Simulation summary

Task: estimate the r2SCAN result for CuRhF₆ (P3̄1c, No. 163).
Answer: volume 11.2 Å³ per atom

Task: estimate the r2SCAN result for Rb₃TlIn₂O₆ (C2/m, No. 12).
Answer: highest phonon frequency 484 cm-1, highest longitudinal phonon frequency at gamma 479 cm-1, mean phonon frequency 239 cm-1, Debye temperature of the mean phonon frequency 459 K, widest phonon gap 41 cm-1 and zero point energy 44.5 meV/atom

Task: estimate the r2SCAN result for In₂SiO₅ (Pnnm, No. 58) (600 K).
Answer: lattice thermal conductivity within one 100 nm grain (a) 1.8 W/(m K), lattice thermal conductivity within one 100 nm grain (b) 2.6 W/(m K) and lattice thermal conductivity within one 100 nm grain (c) 2.6 W/(m K)

Q: What does r2SCAN give for Na₄IrO₅ (P1̄, No. 2)?
A: The nearest neighbours (Ir–O) is 1.89 Å and the nearest neighbours (Na–O) is 2.26 Å.

Task: estimate the r2SCAN result for ScZrNiZn (F-43m).
Answer: electrons per atom (filled shells, Sc 3d) 1.9, band centre from the Fermi level (filled shells, Sc 3d) -2.04 eV, electrons per atom (filled shells, Zr 4d) 3.5, band centre from the Fermi level (filled shells, Zr 4d) -2.06 eV, electrons per atom (filled shells, Ni 3d) 8.8 and band centre from the Fermi level (filled shells, Ni 3d) -2.21 eV

Q: What does r2SCAN, from the optical spectrum give for MAX-phase V₂GeC?
A: The plasma energy of the free electrons is 4.16 eV.

Task: estimate the r2SCAN with HSE06's shift result for amorphous Ge25Te75 (remark: a learned potential made the glass).
Answer: refractive index at 1550 nm 4.587

Task: estimate the r2SCAN result for Au₂Cu₃In(101̄0) (P6̄2m, No. 189) (4.2 Å thick).
Answer: mean distance to the nearest neighbour 2.552 Å, distance between the film's outermost nuclei 2.945 Å and shortest distance between two atoms 2.408 Å

Q: What does r2SCAN give for Pt₁₂Si₅(110) (I4/m, No. 87) (terminated by Pt over Si)?
A: The work function is 5.10 eV.

Task: estimate the r2SCAN result for Ca₂Pt₄CuGa₃ (P4̄m2, No. 115).
Answer: reflectance (450 nm) 52 %, reflectance (550 nm) 62 %, reflectance (633 nm) 62 % and reflectance (650 nm) 63 %

Task: estimate the diffusion Monte Carlo on cohesion (with LDA's fixed nodes) result for ZrSe3 (P21/m).
Answer: cohesive energy by diffusion Monte Carlo 4.63 eV per atom

Task: estimate the r2SCAN result for Hf₇N₈ (P1̄, No. 2) (remark: metallic, and in good metals electrons carry most of the heat).
Answer: bulk over shear modulus 1.47, longitudinal sound speed 6.20 km/s, transverse sound speed 3.70 km/s, mean sound speed 4.10 km/s, Debye temperature 530 K and minimum lattice thermal conductivity 1.4 W/(m K)